Q: What does DFT-r2SCAN give for GaPt2TiSr (I-4m2) ((001) plane strained biaxially by -0.5%)?
A: The lowest zone-center optical phonon frequency (negative if imaginary) is 94.99 cm^-1.

Q: What does r2SCAN+D3(BJ) give for C14N2H6SeS (P1) (at 6 GPa)?
A: The lowest zone-center optical phonon frequency (negative if imaginary) is 65.98 cm^-1.

Q: What does HSE06+D3(BJ) give for C6HBr2N3O6 (C2)?
A: The lowest zone-center optical phonon frequency (negative if imaginary) is 42.34 cm^-1.

Q: What does DFT-r2SCAN give for Al3Ga2Zr (P-4m2)?
A: The lowest zone-center optical phonon frequency (negative if imaginary) is 93.50 cm^-1.

Task: estimate the DFT-PBEsol result for Ge2Si (Imm2).
Answer: lowest zone-center optical phonon frequency (negative if imaginary) 84.62 cm^-1, lattice thermal conductivity at 300 K, averaged over x, y and z 49.67 W/mK and isotopically pure lattice thermal conductivity κ_pure at 300 K, averaged over x, y and z 56.84 W/mK

Q: What does DFT-HSE06 give for Cs2GeCl5Br (I4mm) (uniaxial strain ε = +1.6% along [110])?
A: The lowest zone-center optical phonon frequency (negative if imaginary) is 38.00 cm^-1.

Task: estimate the GFN1-xTB (tight binding) result for Sn4Si3C (P3m1) ((0001)-plane biaxial strain: +2.25%, cell clamped out of plane).
Answer: lowest zone-center optical phonon frequency (negative if imaginary) -26.21 cm^-1

Q: What does sX-LDA give for SrLiP (P-6m2)?
A: The lowest zone-center optical phonon frequency (negative if imaginary) is 141.3 cm^-1.

Q: What does rev-vdW-DF2 give for WSSe (R3m) ((0001) plane strained biaxially by +1%)?
A: The lowest zone-center optical phonon frequency (negative if imaginary) is 198.1 cm^-1.

Task: estimate the DFT-r2SCAN result for ZrSrP2O8 (C2/m).
Answer: lowest zone-center optical phonon frequency (negative if imaginary) -38.14 cm^-1, average high-frequency dielectric constant 2.900 and n∞ (orientational average) 1.703

Task: estimate the DFT-r2SCAN result for Ni3C (nickel carbide) (R-3c) ((10-10) plane strained biaxially by +2%).
Answer: lowest zone-center optical phonon frequency (negative if imaginary) 127.4 cm^-1

Task: estimate the PET-OMat-S (machine-learned potential) result for In5As2Sb3 (Imm2).
Answer: lowest zone-center optical phonon frequency (negative if imaginary) 31.58 cm^-1

Task: estimate the rVV10 result for Zr2NbS3Te3 (Cm).
Answer: lowest zone-center optical phonon frequency (negative if imaginary) 57.24 cm^-1

Task: estimate the DFT-PBEsol result for SnIn2Pd2 (P-3m1).
Answer: lowest zone-center optical phonon frequency (negative if imaginary) 81.76 cm^-1, ρab (phonon-limited, 300 K) 9.871 μΩ·cm, c-axis resistivity due to electron-phonon scattering at 300 K 21.25 μΩ·cm, total EPC strength λ 0.266 and electronic mean free path at T = 300 K 15.01 nm

Q: What does DFT-r2SCAN give for LaYMo2N6 (Pm) (+1.2% uniaxial strain along [001])?
A: The lowest zone-center optical phonon frequency (negative if imaginary) is 56.11 cm^-1, the average high-frequency dielectric constant is 7.248 and the n∞ (orientational average) is 2.692.

Q: What does DFT-r2SCAN give for Ba4S3O (C2/m) (in the Ra4S3O lattice)?
A: The lowest zone-center optical phonon frequency (negative if imaginary) is -113.8 cm^-1, the average high-frequency dielectric constant is 4.345 and the n∞ (orientational average) is 2.084.

Task: estimate the DFT-r2SCAN result for Cs2TeBr4I2 (I4/mmm).
Answer: lowest zone-center optical phonon frequency (negative if imaginary) 16.08 cm^-1, average high-frequency dielectric constant 4.082, n∞ (orientational average) 2.020 and double refraction (ne − no) 0.176

Task: estimate the DFT-PBEsol result for Ga3In3Sb4As2 (P3m1).
Answer: lowest zone-center optical phonon frequency (negative if imaginary) 24.73 cm^-1, lattice thermal conductivity at 300 K, averaged over x, y and z 7.079 W/mK, κ_lat ⊥ c at 300 K 7.961 W/mK and isotopically pure lattice thermal conductivity κ_pure at 300 K, averaged over x, y and z 7.127 W/mK

Task: estimate the DFT-PBEsol result for InAu2Y3 (P4/mmm) ((100)-plane biaxial strain: +2%, cell clamped out of plane).
Answer: lowest zone-center optical phonon frequency (negative if imaginary) 41.62 cm^-1

Q: What does DFT-PBEsol give for Ca5B3O9F (Cm) (uniaxial strain ε = +0.75% along [010])?
A: The lowest zone-center optical phonon frequency (negative if imaginary) is 39.63 cm^-1, the average high-frequency dielectric constant is 2.985 and the n∞ (orientational average) is 1.728.

Task: estimate the MACE-MPA-0 (machine-learned potential) result for TiO2 (titanium dioxide) (I-4) (in the GeO2 lattice).
Answer: lowest zone-center optical phonon frequency (negative if imaginary) 34.62 cm^-1

Task: estimate the DFT-PBEsol result for Y3CuSnS7 (P63).
Answer: lowest zone-center optical phonon frequency (negative if imaginary) 54.04 cm^-1, average high-frequency dielectric constant 8.475 and n∞ (orientational average) 2.911

Task: estimate the DFT-r2SCAN result for B20 AlPt (P213) (uniaxial strain ε = +2.4% along [111]).
Answer: lowest zone-center optical phonon frequency (negative if imaginary) 94.61 cm^-1

Q: What does DFT-r2SCAN give for Zn2CdMgS4 (Cm) ((001) plane strained biaxially by +1.6%)?
A: The lowest zone-center optical phonon frequency (negative if imaginary) is 59.68 cm^-1, the average high-frequency dielectric constant is 4.990 and the n∞ (orientational average) is 2.234.

Task: estimate the PET-OMAD-S (machine-learned potential) result for Zn2ZrAg (Amm2).
Answer: lowest zone-center optical phonon frequency (negative if imaginary) 59.55 cm^-1

Task: estimate the DFT-HSE06 result for Ga2Au2ScCa (P-3m1) (external pressure of 8 GPa).
Answer: lowest zone-center optical phonon frequency (negative if imaginary) 77.36 cm^-1

Q: What does DFT-PBEsol give for Rb2AgRhH6 (P-3m1)?
A: The lowest zone-center optical phonon frequency (negative if imaginary) is 11.88 cm^-1.

Q: What does MACE-MPA-0 (machine-learned potential) give for InK2Br5 (C2)?
A: The lowest zone-center optical phonon frequency (negative if imaginary) is 18.57 cm^-1.

Task: estimate the PET-MAD-S 1.6 (machine-learned potential) result for ZnCdSSe (P3m1) ((0001)-plane biaxial strain: -2.4%, cell clamped out of plane).
Answer: lowest zone-center optical phonon frequency (negative if imaginary) 23.70 cm^-1

Task: estimate the DFT-r2SCAN result for CdRb2F4 (I4/mmm) ((001) plane strained biaxially by +1.6%).
Answer: lowest zone-center optical phonon frequency (negative if imaginary) 50.48 cm^-1, average high-frequency dielectric constant 2.140, n∞ (orientational average) 1.463 and double refraction (ne − no) -0.001

Task: estimate the r2SCAN+D3(BJ) result for 2H-NbSe2 (P63/mmc) (+1.5% shear strain between [1-100] and [0001]).
Answer: lowest zone-center optical phonon frequency (negative if imaginary) 18.61 cm^-1

Task: estimate the DFT-r2SCAN result for cubic trivanadium silicide.
Answer: lowest zone-center optical phonon frequency (negative if imaginary) 86.56 cm^-1